r²SCAN run on Ta₂B deposited on Ga₂AsSb (001) finished: interfacial energy σ = 1.31 J m-2
HLE17 run on MnCo2Ga3 (P4/mmm), -1.2% biaxial strain in the (110) plane finished: electronic density of states near the Fermi level (within about 0.2 eV) = 0.559 states/eV per atom, spin polarization near the Fermi level = -8.45 %, maximum spin magnetic moment on a single atom = 3.483 μB
HSE06 run on a-O₀.₆₆₆₇Ti₀.₃₃₃₃, interstitial cobalt (Coᵢ), arithmetic mean over sites (remark: this method missed its lab check; a learned potential made the glass) finished: +3 → +2 charge transition level above the valence band top, atoms fixed in the relaxed structure of charge state +3 = 2.49 eV, vertical defect level below Ec, charge state +3 to +2 = 1.75 eV, +2 → +3 charge transition level above the valence band top, atoms fixed in the relaxed structure of charge state +2 = 0.21 eV, vertical defect level below Ec, charge state +2 to +3 = 4.03 eV
HSE06 run on KHgPS₄ (#82) finished: calculated Eg = 3.19 eV
r²SCAN run on NaTl₂RuF₆ (#225) finished: E_above_hull = 0.0 meV/atom, E_coh per atom = 3.87 eV atom⁻¹, ρ = 6.96 g/cm³, SOC-corrected formation energy = -2.148 eV atom⁻¹
r²SCAN run on Rh₃Zn₃Ga (#65) finished: real permittivity ε′ at 633 nm = -2.8, imaginary permittivity ε″ at 633 nm = 19
r²SCAN+rVV10 run on Te₅Br₂ (#15) finished: 5s orbital population per Te atom (occupied states) = 1.9, band center ε_5s − E_VBM of occupied Te states = -11.28 eV, 5p orbital population per Te atom (occupied states) = 3.9, band center ε_5p − E_VBM of occupied Te states = -3.04 eV, 4p orbital population per Br atom (occupied states) = 5.4, band center ε_4p − E_VBM of occupied Br states = -2.58 eV
r²SCAN run on FrCu₃O₂ (#164) finished: E_above_hull = 0.0 meV/atom, ρ = 5.68 g/cm³, SOC-corrected formation energy = -0.800 eV atom⁻¹
r²SCAN+rVV10 run on Rb3K2AuSb2 (R-3m) finished: energy offset between the first and second valence bands = 0.00 eV
MACE-MPA-0 (machine-learned potential) run on TaNb3Mo4 (Pmmm), Pb substituting for Mo (next to 4 Nb and 4 Ta), 1 in 16 finished: substitutional energy = 1.54 eV
r²SCAN run on ZrNbC2 (R-3m), (10-14) surface, ending in ZrNbC2 over ZrNbC2 finished: tensile surface stress τ averaged over in-plane directions = 3.3 N/m
r²SCAN+rVV10 run on HfZrSeS5 (Pm) finished: shear modulus G = 23.6 GPa, Young modulus = 59.7 GPa, Poisson's ratio = 0.26, ρ = 4.96 g/cm³, K = 36.6 GPa, Ranganathan–Ostoja-Starzewski anisotropy index = 3.5
HSE06+SOC run on thiogallate-type CdAl₂Se₄, positive charge carriers (holes) finished: Seebeck coefficient (1e+18 cm⁻³ doping, 900 K) = 785 μV K⁻¹, Seebeck coefficient (1e+19 cm⁻³ doping, 900 K) = 587 μV K⁻¹, Seebeck coefficient (1e+20 cm⁻³ doping, 900 K) = 390 μV K⁻¹, Seebeck coefficient (1e+21 cm⁻³ doping, 900 K) = 198 μV K⁻¹
r²SCAN+rVV10 run on AsTeS₃ (#14) finished: ρ = 3.75 g/cm³
PET-OMAD-S (machine-learned potential) run on Mg₂PI (#160) finished: volume per atom = 24.0 Å^3/atom
HSE06+SOC run on Na₂SnTeO₆ (#14), positive charge carriers (holes) finished: Seebeck coefficient (1e+18 cm⁻³ doping, 600 K) = 837 μV K⁻¹, Seebeck coefficient (1e+19 cm⁻³ doping, 600 K) = 639 μV K⁻¹, Seebeck coefficient (1e+20 cm⁻³ doping, 600 K) = 441 μV K⁻¹, Seebeck coefficient (1e+21 cm⁻³ doping, 600 K) = 244 μV K⁻¹
r²SCAN with HSE06 band edges run on KBi₂CuS₄ (#36), vacant bismuth site (Va(Bi)), Wyckoff position 4a (0, 0.35, 0.21) (remark: further charges may be stable) finished: ZPL of the conduction-band-to-defect transition (initial charge state -2) = 1.02 eV, dFC (electron capture, initial charge state -2) = 0.41 eV, mean energy of the phonons coupled to electron capture by a center of charge -2 = 20 meV, lower bound on the HR factor for electron capture at charge -2 = 20.1, classical barrier for electron capture by multiphonon emission at a center of charge -2 = 0.23 eV, photoluminescence peak energy for radiative recombination of a conduction-band electron with the defect in charge state -2 = 0.61 eV
r²SCAN run on ZrAgZn (#12) finished: L* (CIELAB colour) = 79, a* (CIELAB colour) = 0.00, b* = 2, CIELAB chroma C* = 2
r²SCAN run on Sr₃Sc₂O₅Cl₂ (#139) finished: E_above_hull = 0.0 meV/atom, E_coh per atom = 5.89 eV atom⁻¹, ρ = 4.19 g/cm³
r²SCAN+rVV10 with HSE06 band edges run on P-3m1 SrMg2Bi2(10-11) on R-3m B(10-11) finished: conduction-band edge of SrMg₂Bi₂ above that of B = -1.48 eV
r²SCAN+U run on calcite-type VBO₃ finished: volume increase of the Li-filled structure relative to the unfilled host = 22.7 %, average Li intercalation voltage = 0.68 V, ΔE vs. competing phases (Li-filled host) = 168 meV/atom, moles of Li atoms taken up per mole of host formula units = 1, average binding energy Eb of Li inserted into the lattice voids = 0.68 eV
r²SCAN+rVV10 run on LaYSb (I4/mmm), 121Sb Mössbauer spectrum finished: δ(Sb) relative to InSb = 1.65 mm/s, quadrupole coupling eQV_zz at the Sb site = -0.33 mm/s, Sb-site Vzz = 0.76 ×10²¹ V/m², asymmetry parameter of the electric field gradient at Sb = 0.00
r²SCAN run on Hf₃PN (#63) finished: crystal elongation from the Wulff construction = 1.21, flatness of the Wulff construction = 1.028, Wulff area fraction of the main facet family = 55 %, surface energy weighted by Wulff facet area fractions = 1.87 J m-2, E_form (5 nm NP) = -1.227 eV atom⁻¹, sphericity of the Wulff shape = 0.89
r²SCAN run on Pm₂RhSi₃(112̄1) surface (#191) finished: γ_surf = 1.42 J m-2